Calculated properties

We ran r2SCAN on RhIrPt14 (Amm2) and found that its electric field gradient (EFG) Vzz at rhodium nuclei is -1.38 ×10²¹ V/m². We ran r2SCAN on La2Fe2In (Immm) and found that its electric field gradient (EFG) Vzz at lanthanum nuclei is 7.30 ×10²¹ V/m², its EFG asymmetry parameter η at the La site is 0.45, its absolute value of the nuclear quadrupole coupling constant of lanthanum is 36.4 MHz, its highest nuclear quadrupole resonance frequency of lanthanum is 7.63 MHz, its electric field gradient (EFG) Vzz at iron nuclei is -3.62 ×10²¹ V/m² and its EFG asymmetry parameter η at the Fe site is 0.61. We ran r2SCAN on Mg2Cu3P (P63/mmc) and found that its electric field gradient (EFG) Vzz at magnesium nuclei is -1.40 ×10²¹ V/m², its EFG asymmetry parameter η at the Mg site is 0.00, its absolute value of the nuclear quadrupole coupling constant of magnesium is 6.74 MHz, its highest nuclear quadrupole resonance frequency of magnesium is 2.02 MHz, its electric field gradient (EFG) Vzz at copper nuclei is -2.43 ×10²¹ V/m² and its EFG asymmetry parameter η at the Cu site is 0.91. We ran r2SCAN on MgMnScS4 (C2/c) and found that its electric field gradient (EFG) Vzz at magnesium nuclei is -0.36 ×10²¹ V/m², its EFG asymmetry parameter η at the Mg site is 0.05, its absolute value of the nuclear quadrupole coupling constant of magnesium is 1.76 MHz, its highest nuclear quadrupole resonance frequency of magnesium is 0.526 MHz, its electric field gradient (EFG) Vzz at manganese nuclei is -0.66 ×10²¹ V/m² and its EFG asymmetry parameter η at the Mn site is 0.88. We ran r2SCAN on CsPbTa6Cl18 (P-31c) and found that its electric field gradient (EFG) Vzz at cesium nuclei is 3.80 ×10²¹ V/m², its EFG asymmetry parameter η at the Cs site is 0.00, its absolute value of the nuclear quadrupole coupling constant of cesium is 0.316 MHz, its highest nuclear quadrupole resonance frequency of cesium is 0.068 MHz, its electric field gradient (EFG) Vzz at lead nuclei is -0.107 ×10²¹ V/m² and its EFG asymmetry parameter η at the Pb site is 0.00. When RuPS (P21/c) is calculated with r2SCAN, the electric field gradient (EFG) Vzz at ruthenium nuclei is -9.68 ×10²¹ V/m², the EFG asymmetry parameter η at the Ru site is 0.11, the absolute value of the nuclear quadrupole coupling constant of ruthenium is 108 MHz, the highest nuclear quadrupole resonance frequency of ruthenium is 32.2 MHz, the electric field gradient (EFG) Vzz at phosphorus nuclei is 11.0 ×10²¹ V/m² and the EFG asymmetry parameter η at the P site is 0.12. When Mg2WB6 (P6/mmm) is calculated with r2SCAN, the electric field gradient (EFG) Vzz at magnesium nuclei is -0.09 ×10²¹ V/m², the EFG asymmetry parameter η at the Mg site is 0.00, the absolute value of the nuclear quadrupole coupling constant of magnesium is 0.439 MHz, the highest nuclear quadrupole resonance frequency of magnesium is 0.132 MHz, the electric field gradient (EFG) Vzz at tungsten nuclei is 15.1 ×10²¹ V/m² and the EFG asymmetry parameter η at the W site is 0.00. We ran r2SCAN on Ni2AgSi4 (R-3m) and found that its electric field gradient (EFG) Vzz at nickel nuclei is 2.04 ×10²¹ V/m², its EFG asymmetry parameter η at the Ni site is 0.00, its absolute value of the nuclear quadrupole coupling constant of nickel is 7.99 MHz, its highest nuclear quadrupole resonance frequency of nickel is 4.00 MHz, its electric field gradient (EFG) Vzz at silver nuclei is -10.8 ×10²¹ V/m² and its EFG asymmetry parameter η at the Ag site is 0.00. We ran r²SCAN+rVV10 on AuGeSb2 (I-42d) and found that its electric field gradient (EFG) Vzz at germanium nuclei is 0.21 ×10²¹ V/m², its EFG asymmetry parameter η at the Ge site is 0.00, its absolute value of the nuclear quadrupole coupling constant of germanium is 1.01 MHz, its highest nuclear quadrupole resonance frequency of germanium is 0.169 MHz, its electric field gradient (EFG) Vzz at antimony nuclei is -13.5 ×10²¹ V/m² and its EFG asymmetry parameter η at the Sb site is 0.98. When Cs2HgPuBr6 (Pmmn) is calculated with r²SCAN+U, the electric field gradient (EFG) Vzz at cesium nuclei is 3.13 ×10²¹ V/m², the EFG asymmetry parameter η at the Cs site is 0.75, the absolute value of the nuclear quadrupole coupling constant of cesium is 0.259 MHz and the highest nuclear quadrupole resonance frequency of cesium is 0.052 MHz. We ran r2SCAN on NaCeClF4 (C2/m) and found that its electric field gradient (EFG) Vzz at sodium nuclei is -1.44 ×10²¹ V/m², its EFG asymmetry parameter η at the Na site is 0.96, its absolute value of the nuclear quadrupole coupling constant of sodium is 3.62 MHz, its highest nuclear quadrupole resonance frequency of sodium is 2.07 MHz, its electric field gradient (EFG) Vzz at cerium nuclei is 12.7 ×10²¹ V/m² and its EFG asymmetry parameter η at the Ce site is 0.75. When Mg4(CN2)N2 (Pnma) is calculated with r2SCAN, the electric field gradient (EFG) Vzz at carbon nuclei is -4.14 ×10²¹ V/m² and the EFG asymmetry parameter η at the C site is 0.09. When Sc3MgN (Pm-3m) is calculated with r2SCAN, the electric field gradient (EFG) Vzz at scandium nuclei is -5.69 ×10²¹ V/m², the EFG asymmetry parameter η at the Sc site is 0.00, the absolute value of the nuclear quadrupole coupling constant of scandium is 30.2 MHz, the highest nuclear quadrupole resonance frequency of scandium is 6.48 MHz, the electric field gradient (EFG) Vzz at magnesium nuclei is 0.00 ×10²¹ V/m² and the electric field gradient (EFG) Vzz at nitrogen nuclei is 0.00 ×10²¹ V/m². When Ba2PdPtAu6 (C2/m) is calculated with r2SCAN, the electric field gradient (EFG) Vzz at barium nuclei is 4.43 ×10²¹ V/m², the EFG asymmetry parameter η at the Ba site is 0.94, the absolute value of the nuclear quadrupole coupling constant of barium is 25.3 MHz, the highest nuclear quadrupole resonance frequency of barium is 14.4 MHz, the electric field gradient (EFG) Vzz at palladium nuclei is -9.50 ×10²¹ V/m² and the EFG asymmetry parameter η at the Pd site is 0.42. When Cs2HgTaBr6 (Pmmn) is calculated with r²SCAN+rVV10, the electric field gradient (EFG) Vzz at cesium nuclei is 5.01 ×10²¹ V/m², the EFG asymmetry parameter η at the Cs site is 0.27, the absolute value of the nuclear quadrupole coupling constant of cesium is 0.415 MHz, the highest nuclear quadrupole resonance frequency of cesium is 0.088 MHz and the electric field gradient (EFG) Vzz at tantalum nuclei is 25.7 ×10²¹ V/m². When Y3Ru2 (I4/mmm) is calculated with r²SCAN+rVV10, the electric field gradient (EFG) Vzz at ruthenium nuclei is 2.61 ×10²¹ V/m², the EFG asymmetry parameter η at the Ru site is 0.00, the absolute value of the nuclear quadrupole coupling constant of ruthenium is 29.0 MHz and the highest nuclear quadrupole resonance frequency of ruthenium is 8.70 MHz. When V4Mn3Rh (P4/mmm) is calculated with r2SCAN, the electric field gradient (EFG) Vzz at vanadium nuclei is -0.39 ×10²¹ V/m², the EFG asymmetry parameter η at the V site is 0.17, the absolute value of the nuclear quadrupole coupling constant of vanadium is 0.492 MHz, the highest nuclear quadrupole resonance frequency of vanadium is 0.105 MHz, the electric field gradient (EFG) Vzz at rhodium nuclei is 3.87 ×10²¹ V/m² and the EFG asymmetry parameter η at the Rh site is 0.00. We ran r2SCAN on CaScTiIr2 (I-4m2) and found that its electric field gradient (EFG) Vzz at calcium nuclei is 1.25 ×10²¹ V/m², its EFG asymmetry parameter η at the Ca site is 0.00, its absolute value of the nuclear quadrupole coupling constant of calcium is 1.24 MHz, its highest nuclear quadrupole resonance frequency of calcium is 0.265 MHz, its electric field gradient (EFG) Vzz at scandium nuclei is 2.78 ×10²¹ V/m² and its EFG asymmetry parameter η at the Sc site is 0.00. We ran r²SCAN+U+rVV10 on Cs3Fe2Cl9 (P-3m1) and found that its electric field gradient (EFG) Vzz at iron nuclei is 2.75 ×10²¹ V/m² and its EFG asymmetry parameter η at the Fe site is 0.00. We ran r2SCAN on Sr2CaZn2 (P4/mbm) and found that its electric field gradient (EFG) Vzz at strontium nuclei is 3.00 ×10²¹ V/m², its EFG asymmetry parameter η at the Sr site is 0.06, its absolute value of the nuclear quadrupole coupling constant of strontium is 22.1 MHz, its highest nuclear quadrupole resonance frequency of strontium is 3.68 MHz, its electric field gradient (EFG) Vzz at calcium nuclei is 0.92 ×10²¹ V/m² and its EFG asymmetry parameter η at the Ca site is 0.00. When Pd2CuAg5 (Pbam) is calculated with r2SCAN, the electric field gradient (EFG) Vzz at palladium nuclei is -0.63 ×10²¹ V/m², the EFG asymmetry parameter η at the Pd site is 0.27, the absolute value of the nuclear quadrupole coupling constant of palladium is 9.99 MHz, the highest nuclear quadrupole resonance frequency of palladium is 2.95 MHz, the electric field gradient (EFG) Vzz at copper nuclei is 2.22 ×10²¹ V/m² and the EFG asymmetry parameter η at the Cu site is 0.13. We ran r2SCAN on Sc2HfAuN (P4/mmm) and found that its electric field gradient (EFG) Vzz at scandium nuclei is -6.24 ×10²¹ V/m², its EFG asymmetry parameter η at the Sc site is 0.34, its absolute value of the nuclear quadrupole coupling constant of scandium is 33.2 MHz, its highest nuclear quadrupole resonance frequency of scandium is 7.04 MHz and its EFG asymmetry parameter η at the Hf site is 0.00. We ran r²SCAN+rVV10 on Mo2Te3Se (P3m1) and found that its electric field gradient (EFG) Vzz at selenium nuclei is -9.71 ×10²¹ V/m² and its EFG asymmetry parameter η at the Se site is 0.00. We ran r²SCAN+rVV10 on NaLiHgSe2 (C2/m) and found that its electric field gradient (EFG) Vzz at sodium nuclei is 0.69 ×10²¹ V/m², its EFG asymmetry parameter η at the Na site is 0.55, its absolute value of the nuclear quadrupole coupling constant of sodium is 1.73 MHz, its highest nuclear quadrupole resonance frequency of sodium is 0.906 MHz and its electric field gradient (EFG) Vzz at lithium nuclei is 0.14 ×10²¹ V/m². When Zr3Ir2CuGa2Al (Amm2) is calculated with r2SCAN, the electric field gradient (EFG) Vzz at copper nuclei is 3.38 ×10²¹ V/m², the EFG asymmetry parameter η at the Cu site is 0.17, the absolute value of the nuclear quadrupole coupling constant of copper is 18.0 MHz, the highest nuclear quadrupole resonance frequency of copper is 9.04 MHz, the electric field gradient (EFG) Vzz at gallium nuclei is -5.10 ×10²¹ V/m² and the EFG asymmetry parameter η at the Ga site is 0.87. We ran r²SCAN+rVV10 on Y3Te2 (R-3m) and found that its electric field gradient (EFG) Vzz at tellurium nuclei is 5.38 ×10²¹ V/m² and its EFG asymmetry parameter η at the Te site is 0.00. When PdCuAg (C2/m) is calculated with r2SCAN, the electric field gradient (EFG) Vzz at palladium nuclei is -2.58 ×10²¹ V/m², the EFG asymmetry parameter η at the Pd site is 0.21, the absolute value of the nuclear quadrupole coupling constant of palladium is 41.1 MHz, the highest nuclear quadrupole resonance frequency of palladium is 12.2 MHz, the electric field gradient (EFG) Vzz at copper nuclei is 1.12 ×10²¹ V/m² and the EFG asymmetry parameter η at the Cu site is 0.24. We ran r2SCAN on Au2InBi (Pmmn) and found that its electric field gradient (EFG) Vzz at indium nuclei is 5.37 ×10²¹ V/m², its EFG asymmetry parameter η at the In site is 0.55, its absolute value of the nuclear quadrupole coupling constant of indium is 100 MHz, its highest nuclear quadrupole resonance frequency of indium is 16.3 MHz, its electric field gradient (EFG) Vzz at bismuth nuclei is -13.6 ×10²¹ V/m² and its EFG asymmetry parameter η at the Bi site is 0.28. When CsPb2HgBr8 (P-1) is calculated with r²SCAN+rVV10, the electric field gradient (EFG) Vzz at cesium nuclei is 6.25 ×10²¹ V/m², the EFG asymmetry parameter η at the Cs site is 0.91, the absolute value of the nuclear quadrupole coupling constant of cesium is 0.519 MHz, the highest nuclear quadrupole resonance frequency of cesium is 0.101 MHz, the electric field gradient (EFG) Vzz at lead nuclei is -20.2 ×10²¹ V/m² and the EFG asymmetry parameter η at the Pb site is 0.64. When KBa2NpS5 (Immm) is calculated with r²SCAN+rVV10, the electric field gradient (EFG) Vzz at potassium nuclei is 1.22 ×10²¹ V/m², the EFG asymmetry parameter η at the K site is 0.31, the absolute value of the nuclear quadrupole coupling constant of potassium is 1.77 MHz, the highest nuclear quadrupole resonance frequency of potassium is 0.901 MHz, the electric field gradient (EFG) Vzz at barium nuclei is -7.20 ×10²¹ V/m² and the EFG asymmetry parameter η at the Ba site is 0.21. We ran r²SCAN+U on FrCo(SO4)2 (P-1) and found that its electric field gradient (EFG) Vzz at francium nuclei is 6.11 ×10²¹ V/m², its EFG asymmetry parameter η at the Fr site is 0.35, its electric field gradient (EFG) Vzz at cobalt nuclei is 17.5 ×10²¹ V/m², its EFG asymmetry parameter η at the Co site is 0.15, its absolute value of the nuclear quadrupole coupling constant of cobalt is 178 MHz and its highest nuclear quadrupole resonance frequency of cobalt is 38.0 MHz. When Pt5CuSi (P4/mmm) is calculated with r2SCAN, the electric field gradient (EFG) Vzz at copper nuclei is 0.93 ×10²¹ V/m², the EFG asymmetry parameter η at the Cu site is 0.00, the absolute value of the nuclear quadrupole coupling constant of copper is 4.97 MHz, the highest nuclear quadrupole resonance frequency of copper is 2.48 MHz and the EFG asymmetry parameter η at the Si site is 0.00.